Formula & Symmetry & Method & Conventional cell volume (Z = 4) [Å³] \\
\hline
MgMnO(PO4) & No. 9 & r2SCAN+U & 349.1 \\